Task: estimate the r2SCAN meta-GGA result for Zr₂GaC (#160).
Answer: cell volume (hexagonal axes) 204.5 Å³, number of formula units Z 3 and volume per atom 17.04 Å³

Q: What does r2SCAN meta-GGA give for Ti₂Co₃Si (#166)?
A: The cell volume (hexagonal axes, 18 atoms) is 217.4 Å³.